Simulation summary

r2SCAN gives Ti₂WC₂N (space group P3̄m1) a unit cell volume (6 atoms) of 59.82 Å³.
SCAN gives Heusler TiRu₂Sn a cell volume of 240.5 Å³, a number of formula units Z of 4 and a volume per atom of 15.03 Å³.
PBE predicts that Cs2CrO4 (space group P-3m1) has a unit cell volume (Z = 2) of 331.8 Å³.
LDA gives cubic Li₃Bi a volume of the unit cell (Z = 4) of 282.0 Å³.
r2SCAN predicts that Zn₅HgS₂Te₄ (space group P3m1) has a unit-cell volume of 318.2 Å³ and a number of atoms in the cell of 12.
PBEsol gives SnSi3O8 (space group C2) a volume of the unit cell of 375.2 Å³ and a number of formula units Z of 2.
r2SCAN gives Li₂NbVS₄ (space group Amm2) a conventional cell volume (Z = 2) of 241.9 Å³.
rSCAN gives A15 Nb₃Sn a cell volume of 148.6 Å³ and a number of atoms in the cell of 8.
r2SCAN predicts that Ti₅In₂C₃ (space group R3̄m) has a conventional cell volume (hexagonal axes, Z = 3) of 420.9 Å³ and a volume per atom of 14.03 Å³.
MS1 gives NaLiMgSe₂ (space group P3m1) a unit cell volume of 112.1 Å³, a number of formula units Z of 1 and a volume per atom of 22.41 Å³.
r2SCAN predicts that K₂OsTaO₆ (space group P4/mmm) has a unit cell volume of 122.5 Å³ and a number of formula units Z of 1.
rigid-ion Morse (force field) gives inverse spinel Mg₂SnO₄ (space group Imma) a volume of the unit cell (28 atoms) of 325.7 Å³ and a volume per atom of 11.63 Å³.